Calculated properties

* KLiZnTe2 [Cm]: r²SCAN cell volume per atom 29.4 Å³/atom
* calcium ferrite (CaFe₂O₄), (0 0 1) facet, terminated by O over O and Ca: r2SCAN+U surface relaxation Δz of the outer O atoms (relative to the slab center, outward positive) -0.10 angstrom
* rhombohedral Ca₂Zr₇O₁₆ [R3̄, #148]: r²SCAN mean coefficient of linear thermal expansion at 100 K 3.6 ppm/°C, mean coefficient of linear thermal expansion at 200 K 6.7 ppm/°C, mean coefficient of linear thermal expansion at room temperature 8.1 ppm/°C, mean coefficient of linear thermal expansion at 400 K 8.8 ppm/°C, mean coefficient of linear thermal expansion at 500 K 9.2 ppm/°C, mean coefficient of linear thermal expansion at 700 K 9.6 ppm/°C
* rhombohedral KNaBa₂Br₆ [R3, #146]: r²SCAN computed bandgap energy 5.17 eV